With r2SCAN+rVV10, we obtain for KRbSiSe$_3$ (#12) a computed band gap of 2.29 eV. Calculations on PbSe$_2$ (#140) (+1.5% [100] uniaxial strain, lateral dimensions fixed) with r2SCAN (remark: doubtful: the gap is so narrow that the bands may be crossed or inverted) yield a computed band gap of 0.04 eV.